DFT results

formula  space group  functional  result
YZr3Ru4  R-3m  r²SCAN  mean Bader basin volume (Y) 13.4 Å³; mean Bader basin volume (Zr) 13.3 Å³; mean Bader basin volume (Ru) 22.4 Å³
CaIrF6  C2/m, monoclinic  r2SCAN+rVV10  mean Bader basin volume (Ca) 12.1 Å³; mean Bader basin volume (Ir) 12.2 Å³; mean Bader basin volume (F) 13.6 Å³
Y3RhPtIn3Ge  P-6  r²SCAN  mean Bader basin volume (Y) 15.9 Å³; mean Bader basin volume (Rh) 23.4 Å³; mean Bader basin volume (Pt) 29.6 Å³; mean Bader basin volume (In) 22.2 Å³; mean Bader basin volume (Ge) 28.8 Å³
ytterbium(II) chloride  Pbca, orthorhombic  r²SCAN  mean Bader basin volume (Yb) 16.5 Å³; mean Bader basin volume (Cl) 29.0 Å³
Sc4CSe  C2/c, monoclinic  r²SCAN  mean Bader basin volume (Sc) 17.3 Å³; mean Bader basin volume (C) 21.8 Å³; mean Bader basin volume (Se) 30.0 Å³
CaNiPt3B  Cmmm, orthorhombic  r²SCAN  mean Bader basin volume (Ca) 13.0 Å³; mean Bader basin volume (Ni) 13.1 Å³; mean Bader basin volume (Pt) 19.9 Å³; mean Bader basin volume (B) 6.4 Å³
Sr4NF5  Immm, orthorhombic  r²SCAN  mean Bader basin volume (Sr) 17.7 Å³; mean Bader basin volume (N) 21.6 Å³; mean Bader basin volume (F) 17.4 Å³
CsLiPu2S4  Cmcm  r2SCAN+rVV10  mean Bader basin volume (Cs) 34.7 Å³; mean Bader basin volume (Li) 3.3 Å³; mean Bader basin volume (Pu) 21.2 Å³; mean Bader basin volume (S) 31.4 Å³
V2Fe3Pt4  C2/m, monoclinic  r²SCAN  mean Bader basin volume (V) 9.7 Å³; mean Bader basin volume (Fe) 10.9 Å³; mean Bader basin volume (Pt) 18.3 Å³
Zn5Ga  Cmmm, orthorhombic  r²SCAN  mean Bader basin volume (Zn) 14.5 Å³; mean Bader basin volume (Ga) 16.6 Å³
Fr2KInBr6  Fm-3m, cubic  r2SCAN+rVV10  mean Bader basin volume (Fr) 46.9 Å³; mean Bader basin volume (K) 19.4 Å³; mean Bader basin volume (In) 14.7 Å³; mean Bader basin volume (Br) 41.3 Å³
BaRhZnGa2  P4/mmm, tetragonal  r²SCAN  mean Bader basin volume (Ba) 27.8 Å³; mean Bader basin volume (Rh) 22.2 Å³; mean Bader basin volume (Zn) 19.9 Å³; mean Bader basin volume (Ga) 21.7 Å³
FeNi3Rh  Cmcm  r²SCAN  mean Bader basin volume (Fe) 10.2 Å³; mean Bader basin volume (Ni) 11.1 Å³; mean Bader basin volume (Rh) 14.9 Å³
La2PdPt3Sb4  P-4m2  r²SCAN  mean Bader basin volume (La) 23.1 Å³; mean Bader basin volume (Pd) 20.6 Å³; mean Bader basin volume (Pt) 24.7 Å³; mean Bader basin volume (Sb) 22.3 Å³
Sr8PtAu2  C2/m, monoclinic  r²SCAN  mean Bader basin volume (Sr) 34.0 Å³; mean Bader basin volume (Pt) 62.6 Å³; mean Bader basin volume (Au) 63.7 Å³
Sc2AgAl2  P4/mbm, tetragonal  r²SCAN  mean Bader basin volume (Sc) 13.0 Å³; mean Bader basin volume (Ag) 30.7 Å³; mean Bader basin volume (Al) 20.7 Å³
Ti3Ni3PdAs4  Pm, monoclinic  r²SCAN  mean Bader basin volume (Ti) 10.2 Å³; mean Bader basin volume (Ni) 12.5 Å³; mean Bader basin volume (Pd) 17.3 Å³; mean Bader basin volume (As) 19.9 Å³
FeSiP6  C2/m  r²SCAN  mean Bader basin volume (Fe) 10.3 Å³; mean Bader basin volume (Si) 8.0 Å³; mean Bader basin volume (P) 17.4 Å³
dilithium hydrogen phosphate  Pmn21, orthorhombic  r²SCAN  mean Bader basin volume (Li) 3.1 Å³; mean Bader basin volume (H) 2.2 Å³; mean Bader basin volume (P) 2.8 Å³; mean Bader basin volume (O) 16.9 Å³
Ba5PdI4  C2/m, monoclinic  r2SCAN+rVV10  mean Bader basin volume (Ba) 32.1 Å³; mean Bader basin volume (Pd) 52.5 Å³; mean Bader basin volume (I) 50.8 Å³
Cu3ZnNi4O12  Im-3, cubic  r2SCAN+U  mean Bader basin volume (Cu) 8.5 Å³; mean Bader basin volume (Zn) 9.5 Å³; mean Bader basin volume (Ni) 6.9 Å³; mean Bader basin volume (O) 9.8 Å³
TbPt4In  F-43m, cubic  r²SCAN  mean Bader basin volume (Tb) 15.5 Å³; mean Bader basin volume (Pt) 19.0 Å³; mean Bader basin volume (In) 17.8 Å³
LaY2PuS4  P2/m, monoclinic  r²SCAN  mean Bader basin volume (La) 22.1 Å³; mean Bader basin volume (Y) 15.2 Å³; mean Bader basin volume (Pu) 22.1 Å³; mean Bader basin volume (S) 26.5 Å³
C8H12CdN6O4S2  P21/c, monoclinic  r2SCAN+rVV10  mean Bader basin volume (Cd) 15.5 Å³; mean Bader basin volume (C) 8.9 Å³; mean Bader basin volume (O) 19.0 Å³; mean Bader basin volume (N) 19.9 Å³; mean Bader basin volume (H) 2.2 Å³; mean Bader basin volume (S) 30.2 Å³